When ScPt2Zn2 (space group P2_1/m, #11) is calculated with r²SCAN, the ρλ along the worst axis is 20.0 ×10⁻¹⁶ Ω m².

When AgSn2GeAs4 (space group I-42m) is calculated with r²SCAN, the a-axis lattice constant is 6.134 Å and the c lattice constant is 11.62 Å.

We ran r²SCAN on Ba2Pd5In3 (space group Ibam, #72) and found that its ρλ along the worst axis is 33.9 ×10⁻¹⁶ Ω m².

When Sc3Cu2Zn4 (space group C2/m) is calculated with r²SCAN, the Vzz(Cu) is 6.35 ×10²¹ V/m², the Cu quadrupolar asymmetry parameter ηQ is 0.20, the Cu NQCC (absolute value) is 33.8 MHz and the highest Cu NQR frequency is 17.0 MHz.

We ran r²SCAN on K2RuOs3O12 (space group C2, #5) and found that its number of 2p electrons per oxygen atom in filled states is 4.8 and its oxygen 2p band centre (filled states only, Fermi level at zero) is -4.37 eV.

When HgZn3STe3 (space group P3m1, #156) (+2.4% biaxial strain parallel to (10-10), zero out-of-plane strain) is calculated with GGA-PBEsol, the frequency of the lowest Γ-point optical mode (negative values denote imaginary frequencies) is 24.97 cm^-1.

We ran GGA-PBEsol on RbNbSe3 (space group Cmc2_1, #36) (+2% equibiaxial strain in (001)) and found that its frequency of the lowest Γ-point optical mode (negative values denote imaginary frequencies) is -28.66 cm^-1.

We ran r2SCAN with spin–orbit coupling on TlAgZrSeS2 (space group P2_1/m, #11) and found that its VB spin splitting is 0.00 meV, its linear-in-k valence-band spin-splitting parameter is 0.00 eV Å, its CB spin splitting is 0.00 meV and its linear spin-splitting coefficient of the conduction band is 0.00 eV Å.

We ran r2SCAN+rVV10 on C6H6OS4 (space group Cc) and found that its dE_g/dP is -138 meV/GPa, its calculated slope of Eg versus the natural logarithm of volume is 1.59 eV, its calculated derivative of the smallest direct gap with respect to ln V is 2.04 eV and its modulus of hydrostatic compression is 11.5 GPa.

When YMg4Zn2 (space group Cmmm, #65) is calculated with r²SCAN, the reflectivity for light of wavelength 450 nm is 74 %, the reflectivity for light of wavelength 550 nm is 69 %, the reflectivity for light of wavelength 633 nm is 67 % and the reflectivity for light of wavelength 650 nm is 67 %.

When Ga4Se3S (space group P6_3mc, #186) (under uniaxial strain of -2.4% in the [1-100] direction) is calculated with rev-vdW-DF2, the atomic volume is 24 A^3/atom.

When Sc5Fe4Cu (space group P4/mmm, #123) is calculated with SevenNet-0 (machine-learned potential), the atomic volume is 16 A^3/atom.